| crystal | symmetry | system | experiment | method | remark | result |
|---|---|---|---|---|---|---|
| Cu2SnTe3 | Cm | substitutional Mg impurity at the Sn site (MgSn), substituted fraction x = 1/5 | - | PBEsol | - | substitution energy E_sub -1.1 eV |
| CaSn2GeTe4 | P2/m | - | - | r2SCAN+rVV10 | - | elastic modulus c44 46.1 GPa; elastic modulus c55 45.9 GPa; elastic modulus c66 31.7 GPa; elastic modulus c15 -19.6 GPa; elastic modulus c25 19.1 GPa; elastic modulus c35 1.3 GPa |
| BaLaO | P4/nmm | - | - | r2SCAN | the magnetic order is undecided | net magnetization 0.2 μB/atom |
| CaAl4 | I4/mmm | - | - | r2SCAN | - | resistivity ρa at T = 300 K 18 μΩ-cm; ρ (I ∥ c) at 300 K 49 μΩ-cm |
| CsRb3Gd4Te8 | R-3m | - | - | MACE-MPA-0 (machine-learned potential) | without LO-TO splitting | maximum zone-center phonon frequency (no LO-TO splitting) 131 1/cm |
| SrNi2GeN | Cmcm | - | - | r2SCAN | - | elastic modulus c44 44.6 GPa; elastic modulus c55 84.2 GPa; elastic modulus c66 63.3 GPa |
| Sr2MgTeO6 | C2/m | mobile holes (h⁺) | - | HSE06 + spin-orbit coupling | - | S (300 K, doping 1e+18 cm⁻³) 708 μV K⁻¹; S (300 K, doping 1e+19 cm⁻³) 510 μV K⁻¹; S (300 K, doping 1e+20 cm⁻³) 314 μV K⁻¹; S (300 K, doping 1e+21 cm⁻³) 135 μV K⁻¹ |
| Cs2MgU3O12 | R-3m | - | - | r2SCAN | - | Drude plasma energy ħΩ_p 1.08 eV; Fermi velocity vF (rms) 1.23 ×10⁵ m/s; product of resistivity and mean free path 56.7 ×10⁻¹⁶ Ω m²; lowest plasma frequency ωp 0.95 eV; maximum plasma frequency 1.32 eV; best-axis ρλ 39.3 ×10⁻¹⁶ Ω m² |
| Tb6CoTe2 | Pmc21 | (011) slab, outermost layer Tb, subsurface Tb and 2 Te and, on the other side, outermost layer 2 Tb, subsurface Te | - | r2SCAN+rVV10 | - | averaged surface energy E_surf 0.89 J m-2; mean tensile surface stress averaged over in-plane directions -0.4 N/m |
| PdO2 | Pnnm | electrons | - | r2SCAN + spin-orbit coupling | The undoped crystal's own electrons and holes change the coefficient by 10 μV/K or more up to 10²⁰ per cm³ at 600 K and up to 10²⁰ at 900 K, and the second set's often at heavier doping and lower temperature too. Those values hang on the gap, and on giving electrons and holes the same relaxation time. r2SCAN usually makes a gap too narrow. HSE06 gives these bands a gap of 1.41 eV | largest ratio of power factor to scattering time at 300 K 25 ×10¹⁰ W/(m K² s); largest ratio of power factor to scattering time at 600 K 67 ×10¹⁰ W/(m K² s); largest ratio of power factor to scattering time at 900 K 100 ×10¹⁰ W/(m K² s) |
| rhombohedral potassium niobate | - | neutral O self-interstitial (O_i), vs. pure elements, 35 atoms/cell | - | revTPSS | doubtful: it includes the strain energy of another functional's geometry | defect formation energy 1.6 eV |
| BiScTe3 | R3m | electron carriers | - | HSE06 + spin-orbit coupling | - | largest ratio of power factor to scattering time at 300 K 2.4 ×10¹⁰ W/(m K² s); largest ratio of power factor to scattering time at 600 K 6.6 ×10¹⁰ W/(m K² s); largest ratio of power factor to scattering time at 900 K 10 ×10¹⁰ W/(m K² s) |
| Sr3CuGa2 | Pnma | - | - | r2SCAN | - | theoretical Eg 0.0 eV |
| dicobalt germanide (Co2Ge) | Pnma | - | - | r2SCAN | - | ΔEf 0.0 eV atom⁻¹ |
| Ti4N3 | Cmmm | - | - | PET-OMAD-S (machine-learned potential) | - | lowest ω_opt(Γ) (< 0 if imaginary) 226.3 1/cm |
| VWSe2S2 | P-6m2 | - | - | r2SCAN+rVV10 | - | Pugh's ductility index (B/G) 1.59; longitudinal sound velocity 3.80 km s⁻¹; transverse acoustic velocity 2.23 km s⁻¹; vm 2.47 km s⁻¹; T_Debye 274 K; theoretical minimum κL 0.64 W/mK |
| amorphous Si0.3Te0.7O2 | - | - | - | r2SCAN+rVV10 | a learned potential made the glass; this method failed its lab check; its conductivities tend to be low | Allen–Feldman κ at 100 K 0.312 W/mK; Allen–Feldman κ at 150 K 0.401 W/mK; Allen–Feldman κ at 200 K 0.460 W/mK; Allen–Feldman κ at 250 K 0.503 W/mK; Allen–Feldman κ at 400 K 0.575 W/mK; Allen–Feldman κ at 500 K 0.599 W/mK |
| LuGaB2O6 | R-3 | - | - | MS2 | - | electron effective mass 0.55 mₑ |
| Ca2VO4Cl | Pbcm | substitutional N impurity at the O site (N_O), 8e (0.46, 0.23, 0.62) | - | DD-RSH-CAM | further charges may be stable | (+2/+3) defect level above the top of the valence band 1.31 eV; (+2/+3) defect level below the bottom of the conduction band 5.49 eV; (+1/+2) defect level above the top of the valence band 1.93 eV; (+1/+2) defect level below the bottom of the conduction band 4.87 eV; (0/+1) defect level above the top of the valence band 2.73 eV; (0/+1) defect level below the bottom of the conduction band 4.07 eV |
| AlGa2PBi2 | I-4m2 | - | - | SevenNet-l3i5 (machine-learned potential) | - | lowest ω_opt(Γ) (< 0 if imaginary) 45.81 1/cm |
| Cm3AsS2 | Immm | - | - | r2SCAN | - | ΔEf -2.0 eV atom⁻¹ |
| hexagonal WSe2(0001)/rhombohedral MoS2(0001) | - | - | the interface of WSe2 with MoS2: valence band offset = 0.83 eV (WSe2's edge is the higher, stacked monolayer heterobilayer), conduction band offset = 0.76 eV (WSe2's edge is the higher, stacked monolayer heterobilayer) | r2SCAN+rVV10 with HSE06 band edges | - | valence band offset ΔEv (positive if lower in the substrate) 0.68 eV; conduction band offset ΔEc (positive if lower in the substrate) 0.69 eV |
| SrZnMnF6 | P312 | T = 300 K | - | r2SCAN+U | - | lattice thermal conductivity 2.7 W/mK; lattice thermal conductivity κl in the absence of isotopic disorder 2.7 W/mK; κph with boundary scattering for 100 nm grains 2.2 W/mK; phononic thermal diffusivity 1.1 mm²/s; constant-volume volumetric heat capacity ρc_v 2.50 MJ/(m³ K); heat-capacity-weighted anharmonic phonon linewidth as a percentage of frequency 4.4 |
| Na2BaCeCl8 | P2/m | - | - | r2SCAN+rVV10 | - | ΔEf -2.4 eV atom⁻¹ |